Computed values

| Formula | Symmetry | Method | Result |
|---|---|---|---|
| RhCu2Al | P4/mmm | LDA | volume of the unit cell (Z = 1) 48.43 Å³ |
| PdGa2O5 | No. 12 | r2SCAN | volume of the unit cell (32 atoms) 385.0 Å³ |